Q: What does r²SCAN give for Fe₈Cu (#139)?
A: The bulk modulus is 172 GPa.

Q: What does MACE-MPA-0 (machine-learned potential) give for TiCoPtGa (#119)?
A: The shear modulus (Hill average) is 65.88 GPa, the Young's modulus (Hill average) is 176.6 GPa, the elastic constant C11 is 247.2 GPa, the elastic constant C12 is 154.3 GPa, the elastic constant C13 is 157.7 GPa and the elastic constant C33 is 223.3 GPa.

Q: What does r2SCAN+SOC give for electrons in Ag₂SiSe₃ (#14)?
A: The Seebeck coefficient at 300 K (doping 1e+18 per cm³) is -272 μV/K, the Seebeck coefficient at 300 K (doping 1e+19 per cm³) is -106 μV/K and the Seebeck coefficient at 300 K (doping 1e+20 per cm³) is -30 μV/K.

Q: What does r2SCAN+rVV10 shifted to the HSE06 gap give for C₈H₁₀Br₂MnN₄O₂ (#15)?
A: The refractive index at 589 nm (along b) is 1.81, the refractive index at 589 nm (nearly perpendicular to the ab plane) is 1.81 and the refractive index at 589 nm (at 6° from a) is 1.94.

Q: What does TASK give for ZrSn₂O₆ (#136)?
A: The calculated excess of the least direct gap over the band gap in TASK is 0.00 eV.

Q: What does r²SCAN give for CoScTe (F-43m)?
A: The shear modulus is 74 GPa and the Young's modulus is 184 GPa.

Q: What does HSE06 give for a complex of zinc at the indium position and a missing oxygen atom in bixbyite In₂O₃ (#206) (remark: the host may rearrange around Zn_In(+1))?
A: The binding energy (positive if they attract) (Fermi level at the host's own trapped hole's level) is 0.17 eV.

Task: estimate the r2SCAN+rVV10 result for C13H13AgN4O4S (P-1).
Answer: distance to the next valence band 0.07 eV